compound  symmetry  functional  remark  result  experiment
Pd2P  Pa-3, No. 205  DFT (r2SCAN)  -  elastic shear modulus 5 GPa; Young's modulus (Y) 16 GPa  -
TaNb14Fe  P4/mmm, No. 123  DFT (r2SCAN)  -  calculated band gap 0.0 eV  -
Y3PoI7  P3m1, No. 156  r²SCAN+rVV10  -  n(Y 4d) per atom summed over filled states 1.8; n(Po 6p) per atom summed over filled states 4.5; mean energy of the filled polonium 6p states measured from the valence band edge -0.61 eV; n(I 5p) per atom summed over filled states 5.3; mean energy of the filled iodine 5p states measured from the valence band edge -1.90 eV  -
ScPdAs  P-62m, No. 189  DFT (r2SCAN)  -  DOS(E_F) 0.13 per eV per atom  -
SiS  Cmc21  rev-vdW-DF2  -  density ρ 2.245 g/cm3; mean nearest-neighbour (NN) spacing 2.174 Å; lattice parameter along the a axis 3.333 Å; unit-cell parameter b 13.48 Å; lattice constant c 3.960 Å; mean distance d_avg of the 3 nearest atoms from the Si site 2.242 Å  SiS (phase not stated): density = 1.85 g/cm³
Pt (111) on a diamond-structured C (111) substrate  -  r²SCAN+rVV10  this method failed its lab check  interfacial work of separation 2.08 J/m2; metal–substrate work of adhesion W_a (not exceeding 2σ_metal) 2.08 J/m2; equilibrium contact angle 91 °  Pt on C (graphite): work of adhesion = 1.83 J/m² (2073 K, liquid metal, contact angle)
Ni3BiN  Pm-3m, No. 221  r²SCAN+rVV10  -  density ρ 10.81 g/cm3; decomposition energy (negative if stable) 117 meV atom⁻¹; cohesive energy (E_coh) 4.31 eV per atom; total density of states (TDOS) at E_F 0.16 per eV per atom  -
PtTh3Te2  C2/m, No. 12  r²SCAN+rVV10  -  mean free path above which phonons carry half of the heat at room temperature (Boltzmann transport, r²SCAN) 43.6 nm; r2SCAN BTE 4ph share of heat-carrying phonon scattering at room temperature 6.5 %  -
SrMg2Sb2  P-3m1, No. 164  DFT (r2SCAN)  -  elastic shear modulus 29 GPa; Young's modulus (Y) 71 GPa  -
La3Ru2Ga3  C2/m, No. 12  DFT (r2SCAN)  -  elastic shear modulus 30.9 GPa; Young's modulus (Y) 80.7 GPa; Poisson ratio 0.31; density ρ 7.33 g/cm3; B 68.5 GPa; universal elastic anisotropy index 1.5  -
Ag2Pd3Te8  C2/m, No. 12  r²SCAN+rVV10  -  DOS(E_F) 0.43 per eV per atom  -
Mg2GeSe4  Pnma  DFT (r2SCAN)  -  static dielectric constant 11  -
MnGe2  I4/mcm  DFT (r2SCAN)  -  V/N 15 Å³/atom  -
cubic ZnS (110) on GdScO3 (100)  -  r²SCAN+rVV10  -  interfacial work of separation 1.28 J/m2; minimum interfacial distance 1.97 Å; interface dipole barrier 1.32 eV  -
SnF4  C2/c  r²SCAN+D3(BJ)  -  electron effective mass m* 0.52 m0  -
C7H8IN  P2_12_12_1, No. 19  r²SCAN+rVV10  -  n(C 2p) per atom summed over filled states 2.8; mean energy of the filled carbon 2p states measured from the valence band edge -5.11 eV; n(H 1s) per atom summed over filled states 0.6; mean energy of the filled hydrogen 1s states measured from the valence band edge -6.09 eV; n(N 2p) per atom summed over filled states 4.0; mean energy of the filled nitrogen 2p states measured from the valence band edge -5.64 eV  -